Calculated properties

| crystal | space group | functional | result |
|---|---|---|---|
| MnO12P4 | P21 | r2SCAN+U | conventional cell volume (Z = 2) 472.6 Å³ |
| K2NiF4-type rubidium tetrafluorozincate | - | hybrid DFT (HSE06) | conventional cell volume (14 atoms) 240.8 Å³; volume per atom 17.20 Å³ |
| gallium antimonate | Cmmm | DFT (r2SCAN) | unit cell volume (12 atoms) 129.2 Å³; volume per atom 10.77 Å³ |
| S3SeV2 | P3m1 | PBE+D3(BJ) | volume of the conventional unit cell 102.7 Å³; number of formula units Z 1 |
| Hg2Te3Zn | I-4m2 | PET-OMat-S+D3(BJ) (machine-learned potential) | volume of the unit cell 392.5 Å³; number of formula units Z 2 |
| Bi2PoTe2 | R-3m | r2SCAN+D4 | cell volume (hexagonal axes) 542.4 Å³; number of formula units Z 3; volume per atom 36.16 Å³ |
| Y2GaTe | R-3m | vdW-DF3-opt1 | volume of the conventional unit cell (hexagonal axes, 12 atoms) 319.1 Å³ |
| BaGeLaPd4Si3 | P4/mmm | DFT (r2SCAN) | conventional cell volume (20 atoms) 397.8 Å³ |
| SnSi4C3Ge2 | Imm2 | rev-vdW-DF2 | unit cell volume (Z = 2) 323.6 Å³ |
| SmPd2Zn2 | I4/mmm | DFT-PBE | cell volume V (10 atoms) 192.7 Å³ |
| CrI6KRb2 | P-3m1 | hybrid DFT (HSE06) | unit cell volume 502.9 Å³; number of formula units Z 1 |
| Al2Ga3InRb4 | Cm | DFT-PBEsol | unit cell volume (20 atoms) 619.6 Å³; volume per atom 30.98 Å³ |